Computed values

Within DFT (r2SCAN), rhombohedral AlO₆ScZn₃ in R3m, rhombohedral (300 K) is found to have a median group velocity of heat-carrying phonons along the direction of lowest thermal conductivity of 2.8 km/s and a median relaxation time of heat-carrying phonons along the lowest-κ direction of 49 ps.
Within DFT (r2SCAN), tetragonal O₄Sn₃ in P4₂/mbc, tetragonal (300 K) is found to have a median group velocity of heat-carrying phonons along the direction of lowest thermal conductivity of 1.8 km/s and a median relaxation time of heat-carrying phonons along the lowest-κ direction of 33 ps.
tetragonal La₂MgO₂Se₂ in P-4m2, tetragonal (300 K) was studied in DFT (r2SCAN), where its median group velocity of heat-carrying phonons along the direction of lowest thermal conductivity equals 1.9 km/s and its median relaxation time of heat-carrying phonons along the lowest-κ direction equals 40 ps.
Within DFT (r2SCAN), tetragonal Bi₂ClNdO₄ in P4/mmm, tetragonal (600 K) is found to have a median group velocity of heat-carrying phonons along the direction of lowest thermal conductivity of 1.1 km/s and a median relaxation time of heat-carrying phonons along the lowest-κ direction of 9.8 ps.
orthorhombic Sc₂Se₃ in Immm, orthorhombic (300 K) was studied in DFT (r2SCAN), where its median heat-carrier speed in the most thermally conductive direction equals 2.1 km/s and its median heat-carrier lifetime in the most thermally conductive direction equals 14 ps.
Within DFT (r2SCAN), monoclinic Al₄GeO₈ in C2/m, monoclinic (600 K) is found to have a median group velocity of heat-carrying phonons along the direction of lowest thermal conductivity of 3.1 km/s and a median relaxation time of heat-carrying phonons along the lowest-κ direction of 5.4 ps.
Within r2SCAN+rVV10, rhombohedral CaSb₂Te₄ in R-3m, rhombohedral (300 K) is found to have a median heat-carrier speed in the most thermally conductive direction of 1.2 km/s and a median heat-carrier lifetime in the most thermally conductive direction of 12 ps.
Within DFT (r2SCAN), triclinic CuF₆Ge in P-1, triclinic (300 K) is found to have a median group velocity of heat-carrying phonons along the direction of lowest thermal conductivity of 1.8 km/s and a median relaxation time of heat-carrying phonons along the lowest-κ direction of 5.2 ps.
Within r2SCAN+rVV10, monoclinic As₃Ge₂Si in C2/m, monoclinic (600 K) is found to have a median heat-carrier speed in the most thermally conductive direction of 2.0 km/s and a median heat-carrier lifetime in the most thermally conductive direction of 19 ps.
tetragonal Bi₂GdIO₄ in P4/mmm, tetragonal (600 K) was studied in DFT (r2SCAN), where its median group velocity of heat-carrying phonons along the direction of lowest thermal conductivity equals 1.5 km/s and its median relaxation time of heat-carrying phonons along the lowest-κ direction equals 20 ps.
Cs2LiVO4 in Cmc21 (at 300 K) was studied in DFT (r2SCAN), where its median heat-carrier speed in the most thermally conductive direction equals 1.6 km/s and its median heat-carrier lifetime in the most thermally conductive direction equals 5.5 ps.
Within r2SCAN+rVV10, orthorhombic CrMnRb₂S₄ in Fddd, orthorhombic (300 K) is found to have a median heat-carrier speed in the most thermally conductive direction of 1.9 km/s and a median heat-carrier lifetime in the most thermally conductive direction of 1.6 ps.
Within DFT (r2SCAN), monoclinic AgKS₂SeZr in P2₁/m, monoclinic (300 K) is found to have a median heat-carrier speed in the most thermally conductive direction of 1.7 km/s and a median heat-carrier lifetime in the most thermally conductive direction of 6.3 ps.
Within DFT (r2SCAN), monoclinic AgO₈RuS₂ in C2/m, monoclinic (300 K) is found to have a median group velocity of heat-carrying phonons along the direction of lowest thermal conductivity of 1.3 km/s.
Within r2SCAN+rVV10, monoclinic AlCl₃ in C2/m, monoclinic (600 K) is found to have a median heat-carrier speed in the most thermally conductive direction of 2.5 km/s and a median heat-carrier lifetime in the most thermally conductive direction of 3.8 ps.
rhombohedral InSnTe in R-3m, rhombohedral (600 K) was studied in r2SCAN+rVV10, where its median heat-carrier speed in the most thermally conductive direction equals 1.2 km/s and its median heat-carrier lifetime in the most thermally conductive direction equals 20 ps.
monoclinic PdSe₃Sn in C2/m, monoclinic (600 K) was studied in r2SCAN+rVV10, where its median group velocity of heat-carrying phonons along the direction of lowest thermal conductivity equals 0.77 km/s and its median relaxation time of heat-carrying phonons along the lowest-κ direction equals 13 ps.
rhombohedral B₂BaMnO₆ in R-3, rhombohedral (600 K) was studied in r2SCAN+U, where its median group velocity of heat-carrying phonons along the direction of lowest thermal conductivity equals 2.3 km/s and its median relaxation time of heat-carrying phonons along the lowest-κ direction equals 9.7 ps.
orthorhombic Cu₃O₅Sr₂ in Cmmm, orthorhombic (300 K) was studied in DFT (r2SCAN), where its median heat-carrier speed in the most thermally conductive direction equals 2.6 km/s and its median heat-carrier lifetime in the most thermally conductive direction equals 4.9 ps.
Within r2SCAN+U, stibivanite (O₅Sb₂V) in C2/c, monoclinic (600 K) is found to have a median group velocity of heat-carrying phonons along the direction of lowest thermal conductivity of 1.2 km/s and a median relaxation time of heat-carrying phonons along the lowest-κ direction of 2.8 ps.
Within DFT (r2SCAN), tetragonal Ga₂S₄Sr in I422, tetragonal (600 K) is found to have a median heat-carrier speed in the most thermally conductive direction of 3.1 km/s and a median heat-carrier lifetime in the most thermally conductive direction of 2.9 ps.
Within r2SCAN+rVV10, Mo2SeS3 in P-6m2 (at 300 K) is found to have a median heat-carrier speed in the most thermally conductive direction of 3.0 km/s and a median heat-carrier lifetime in the most thermally conductive direction of 34 ps.
trigonal BaGe₄O₉ in P321, trigonal (300 K) was studied in DFT (r2SCAN), where its median group velocity of heat-carrying phonons along the direction of lowest thermal conductivity equals 1.8 km/s and its median relaxation time of heat-carrying phonons along the lowest-κ direction equals 15 ps.
orthorhombic ClErO₃Se in Pnma, orthorhombic (300 K) was studied in DFT (r2SCAN), where its median group velocity of heat-carrying phonons along the direction of lowest thermal conductivity equals 1.5 km/s and its median relaxation time of heat-carrying phonons along the lowest-κ direction equals 9.9 ps.
Within r2SCAN+rVV10, OsO3F2 in P21/c (at 300 K) is found to have a median heat-carrier speed in the most thermally conductive direction of 1.2 km/s and a median heat-carrier lifetime in the most thermally conductive direction of 5.3 ps.
Within DFT (r2SCAN), La2CuP2O in C2/m (at 600 K) is found to have a median heat-carrier speed in the most thermally conductive direction of 1.9 km/s and a median heat-carrier lifetime in the most thermally conductive direction of 4.5 ps.
Within DFT (r2SCAN), orthorhombic GeOSSr in Pbcm, orthorhombic (600 K) is found to have a median heat-carrier speed in the most thermally conductive direction of 2.1 km/s and a median heat-carrier lifetime in the most thermally conductive direction of 5.1 ps.
CrW3S8 in P-6m2 (at 600 K) was studied in r2SCAN+rVV10, where its median group velocity of heat-carrying phonons along the direction of lowest thermal conductivity equals 1.3 km/s and its median relaxation time of heat-carrying phonons along the lowest-κ direction equals 47 ps.
Within r2SCAN+U+rVV10, FeIrBr6 in P-31c (at 300 K) is found to have a median group velocity of heat-carrying phonons along the direction of lowest thermal conductivity of 1.0 km/s and a median relaxation time of heat-carrying phonons along the lowest-κ direction of 27 ps.
Within r2SCAN+rVV10, monoclinic MnNb₂S₆ in C2/m, monoclinic (600 K) is found to have a median group velocity of heat-carrying phonons along the direction of lowest thermal conductivity of 1.6 km/s and a median relaxation time of heat-carrying phonons along the lowest-κ direction of 32 ps.
orthorhombic Cu₂F₆Rh in Pnnm, orthorhombic (300 K) was studied in DFT (r2SCAN), where its median heat-carrier speed in the most thermally conductive direction equals 1.9 km/s and its median heat-carrier lifetime in the most thermally conductive direction equals 5.7 ps.
monoclinic K₂MgSe₆Zr₂ in C2/m, monoclinic (300 K) was studied in r2SCAN+rVV10, where its median group velocity of heat-carrying phonons along the direction of lowest thermal conductivity equals 1.2 km/s and its median relaxation time of heat-carrying phonons along the lowest-κ direction equals 7.3 ps.